r2SCAN+rVV10 gives tetragonal Mn$_2$GeSe$_4$ in I$\bar{4}$2m, #121 a root-mean-square displacement of Mn along one axis at 0 K of 0.052 Å, a root-mean-square displacement of Ge along one axis at 0 K of 0.044 Å and a root-mean-square displacement of Se along one axis at 0 K of 0.048 Å.
r2SCAN+rVV10 predicts that orthorhombic RbYbInTe$_3$ in Cmcm, #63 has an absolute value of the nuclear quadrupole coupling constant of indium of 149 MHz and a highest ν$_{NQR}$(In) of 23.4 MHz.
r2SCAN+U gives rhombohedral Cu$_3$MgFe$_2$O$_8$ in R$\bar{3}$m, #166 a pressure shift rate of the highest-frequency vibrational mode of 4.9 cm-1/GPa, a mode Grüneisen parameter γ of the highest optical phonon of 1.39, a lowest Grüneisen parameter among modes from 50 cm-1 upward of -0.28 and a bulk modulus B of 189 GPa.
r2SCAN+rVV10 shifted to the HSE06 gap gives triclinic C$_4$H$_{12}$O$_6$P$_2$ in P$\bar{1}$, #2 a direct optical absorption onset E$_{onset}$ at 1 μm⁻¹ of 8.23 eV, a theoretical E$_{onset}$ − E$_g$ of 0.23 eV, a direct optical absorption onset E$_{onset}$ at 10 μm⁻¹ of 9.19 eV, an α$_{dir}$(589 nm) of 0.00 per μm and a η$_{max}$ of an ideal 0.5 μm thick solar cell (direct transitions only) of 0.0 %.
r²SCAN gives orthorhombic EuCuIn$_4$ in Cmcm, #63 an absorptive part of the interband relative permittivity at 0.5 eV of 105, an absorptive part of the interband relative permittivity at 0.75 eV of 71, an absorptive part of the interband relative permittivity at 1 eV of 53, an absorptive part of the interband relative permittivity at 1.25 eV of 41, an absorptive part of the interband relative permittivity at 1.5 eV of 43 and an absorptive part of the interband relative permittivity at 2 eV of 24.
PBEsol predicts that beta-TiCu$_3$ (-3% [010] uniaxial strain, lateral dimensions fixed) has a lowest q = 0 optical phonon frequency ν$_{opt}$ (minus sign if imaginary) of 119.4 cm⁻¹.
r²SCAN gives orthorhombic PTeCl$_9$ in Ima2, #46 a r²SCAN bandgap excluding SOC of 2.22 eV.
r²SCAN predicts that trigonal Hg$_3$ZrSe$_2$F$_6$ in P$\bar{3}$m1, #164 has an electron DOS mass m$_{de}$ of 0.69 m0, a N$_C$ (300 K) of 1.4e+19 cm^-3, a splitting between the lowest and second-lowest conduction bands of 1.21 eV, an effective mass of a hole (m*$_h$) of 3.3 m0, a density-of-states mass m$_d$* for holes of 5.9 m0 and an effective DOS N$_v$ (T = 300 K) of 3.6e+20 cm^-3.
r²SCAN predicts that tetragonal Sc$_4$Ru$_5$Al in P4/mmm, #123 has an absorptive part of the interband relative permittivity at 0.5 eV of 68, an absorptive part of the interband relative permittivity at 0.75 eV of 28, an absorptive part of the interband relative permittivity at 1 eV of 12, an absorptive part of the interband relative permittivity at 1.25 eV of 6.8, an absorptive part of the interband relative permittivity at 1.5 eV of 7.0 and an absorptive part of the interband relative permittivity at 2 eV of 7.6.
HSE06 gives bismuth replacing zirconium in a-O$_{0.6667}$Zr$_{0.1667}$Si$_{0.1667}$ (site-averaged) (remark: this method failed its lab check; a learned potential made the glass) a (+1/-1) charge transition level above the VBM of 1.42 eV and a (+1/-1) charge transition level below the CBM of 4.15 eV.
r²SCAN gives monoclinic Li$_3$Cu$_2$PtO$_6$ in C2/m, #12 a formation energy per atom of -1.26 eV/atom.
r²SCAN gives orthorhombic BeGeAsP in I2$_1$2$_1$2$_1$, #24 (600 K) a frequency below which phonons contribute 50% of κ$_L$ in 100 nm grains of 85 cm⁻¹ and a frequency below which phonons contribute 90% of κ$_L$ in 100 nm grains of 154 cm⁻¹.